{"compound": "Ba5CaMg4", "space_group": "P4/mmm", "method": "r2SCAN meta-GGA", "color coordinate L*": 77, "CIELAB a* (+ red, − green)": -3, "CIE b*": 1, "CIELAB chroma C*": 3}
{"compound": "ordered TiSb₀.₅P₀.₅", "space_group": "P6₃/mmc", "method": "r2SCAN meta-GGA", "color coordinate L*": 72, "CIELAB a* (+ red, − green)": 4, "CIE b*": -6, "CIELAB chroma C*": 7}
{"compound": "Sc4Ir5Al", "space_group": "P4/mmm", "method": "r2SCAN meta-GGA", "color coordinate L*": 78, "CIELAB a* (+ red, − green)": -1, "CIE b*": 17, "CIELAB chroma C*": 17}
{"compound": "Sc₄HfIn₅", "space_group": "P4/mmm", "method": "r2SCAN meta-GGA", "color coordinate L*": 74, "CIELAB a* (+ red, − green)": 0.00, "CIE b*": -1, "CIELAB chroma C*": 1}
{"compound": "Zr2NiGeSi", "space_group": "C2/m", "method": "r2SCAN meta-GGA", "color coordinate L*": 75, "CIELAB a* (+ red, − green)": 1, "CIE b*": 5, "CIELAB chroma C*": 5}
{"compound": "Ca2PdN", "space_group": "Cmcm", "method": "r2SCAN meta-GGA", "color coordinate L*": 69, "CIELAB a* (+ red, − green)": -3, "CIE b*": 14, "CIELAB chroma C*": 15}
{"compound": "Mg2AuAl", "space_group": "P63/mmc", "method": "r2SCAN meta-GGA", "color coordinate L*": 82, "CIELAB a* (+ red, − green)": -1, "CIE b*": 0.00, "CIELAB chroma C*": 1}
{"compound": "Y₅Ir₄Sn", "space_group": "P4/mmm", "method": "r2SCAN meta-GGA", "color coordinate L*": 76, "CIELAB a* (+ red, − green)": 4, "CIE b*": 11, "CIELAB chroma C*": 11}
{"compound": "Sr2Zn3AlSn4", "space_group": "P-4m2", "method": "r2SCAN meta-GGA", "color coordinate L*": 79, "CIELAB a* (+ red, − green)": 1, "CIE b*": -3, "CIELAB chroma C*": 3}